Simulation summary

Q: What does rVV10 give for C2H8Cl2N4Se2Zn (space group No. 2)?
A: The G_H is 6.04 GPa, the Young's modulus E in the Hill approximation is 15.59 GPa and the isotropic Poisson ratio (VRH) is 0.290.

Q: What does r2SCAN+rVV10 give for a-Ga–Ge–As–Se (17 at.% Ga, 26 at.% Ge, 26 at.% As and 31 at.% Se) (remark: a learned potential made the glass; this method failed its lab check; its conductivities tend to be low)?
A: The Allen–Feldman thermal conductivity κ_AF at T = 100 K is 0.199 W/m·K, the Allen–Feldman thermal conductivity κ_AF at T = 150 K is 0.217 W/m·K, the Allen–Feldman thermal conductivity κ_AF at T = 200 K is 0.225 W/m·K, the Allen–Feldman thermal conductivity κ_AF at T = 250 K is 0.229 W/m·K, the Allen–Feldman thermal conductivity κ_AF at T = 400 K is 0.233 W/m·K and the Allen–Feldman thermal conductivity κ_AF at T = 500 K is 0.234 W/m·K.

Q: What does HSE06 hybrid DFT give for the complex formed by H at an interstitial site and Si replacing Al (H(i)–Si(Al)) in sapphire (alumina) (remark: shallow levels aren't counted)?
A: The highest charge state in which the defect is stable is 2 e.

Q: What does r2SCAN meta-GGA give for Ba2MgBi2 (space group No. 36) (remark: signs depend on the cell's orientation)?
A: The SHG coefficient d33 is -16.0 pm/V, the SHG coefficient d32 is -8.84 pm/V and the SHG coefficient d31 is -8.81 pm/V.

Q: What does r2SCAN+U give for Li2CuBr4 (space group No. 12)?
A: The 3d orbital population per Cu atom (occupied states) is 9.5, the mean energy of the filled copper 3d states measured from the valence band edge is -3.27 eV, the 4p orbital population per Br atom (occupied states) is 5.6 and the mean energy of the filled bromine 4p states measured from the valence band edge is -1.85 eV.

Q: What does HSE06 hybrid DFT give for MnGe4S5 (space group No. 79) (ferromagnetic (110) planes stacked antiferromagnetically)?
A: The maximum spin magnetic moment on a single atom is 4.497 Bohr magnetons.

Task: estimate the r2SCAN+rVV10 result for NaHg2GaCl4 (space group No. 1).
Answer: NN Ga–Cl separation 2.18 Å, NN Na–Cl separation 2.74 Å and NN Na–Hg separation 3.11 Å

Task: estimate the r2SCAN+rVV10 result for C13H15Cl4NO4 (space group No. 4).
Answer: electron band mass 13.00 m_0